Computed values

Within DFT-r2SCAN, IrRh₂Mg₃Y₃ [P6̄2m, no. 189] is found to have a DOS at EF of 0.49 per eV per atom.
V₄Ca₆BaO₁₇ [R3̄m, no. 166] was studied in DFT-r2SCAN, where its ΔHf equals -3.13 eV atom⁻¹.
Within DFT-HSE06, BiBa₆P₃ [P2₁/m, no. 11] is found to have a calculated Eg (direct) of 0.97 eV, a calculated Eg^SOC of 0.78 eV and a calculated spin-orbit-corrected direct band-gap energy of 0.78 eV.
A silicon-on-magnesium antisite in Mg₂Si₂AsP₃ [C2, no. 5] (in the growth environment that most promotes this defect) was studied in r2SCAN with HSE06 band edges, where its E_f(q = +2, EF = E_VBM) equals -0.79 eV, its E_f(q = +1, EF = E_VBM) equals 0.43 eV, its E_f(q = 0, EF = E_VBM) equals 1.99 eV and its E_f(q = -1, EF = E_VBM) equals 4.37 eV.
Within DFT-r2SCAN, InS [I4/mmm, no. 139] is found to have an effective mass of electrons in the (001) plane of 0.95 mₑ and an electron effective mass me* along the c direction of 0.15 mₑ. In the lab, InS (orthorhombic, Pnnm) shows an electron mass of 0.4 m_e.
Sn₄Sr₄O₁₁ [P1, no. 1] was studied in r2SCAN with spin–orbit coupling, where its undoped Seebeck coefficient α at 900 K (scattering rate ∝ DOS) equals 285 μV K⁻¹.
Within r2SCAN with spin–orbit coupling, C₁₂H₁₂N₂O₂S₂Zn [Fdd2, no. 43] is found to have a r2SCAN gap with SOC of 2.39 eV.
CuNi₃Sr₂As₄ [P4̄m2, no. 115] was studied in DFT-r2SCAN, where its unscreened free-carrier plasma energy ħω_p equals 3.90 eV, its minimum Drude plasma frequency over polarization directions equals 3.02 eV, its lowest plasmon energy equals 15.42 eV, its plasmonic quality factor −ε1/ε2 at 633 nm equals 0.72, its solar absorptivity of the opaque material equals 44 % and its fraction of daylight transmitted by a 10-nm-thick film equals 60 %.
Within DFT-r2SCAN, Ca6AuGa5 [Cmmm] (remark: metallic, and in good metals electrons carry most of the heat) is found to have a bulk/shear modulus ratio of 1.88, a longitudinal speed of sound of 4.10 km/s, a shear wave velocity of 2.29 km/s, a Debye velocity of 2.55 km/s, a T_Debye of 262 K and a theoretical minimum κL of 0.58 W/m·K.
calcium selenide (100) covered by Ba₂Nb₅O₉(001) was studied in r2SCAN+rVV10 (remark: this method failed a lab check: work of separation), where its work of separation per unit area equals 1.47 J m⁻².
Zr2Ni9Sb [P4/mmm] was studied in DFT-r2SCAN, where its DOS at EF equals 0.36 per eV per atom.
Within DFT-r2SCAN, CrPd4Ag [Pmmm] is found to have a DOS at EF of 0.95 per eV per atom.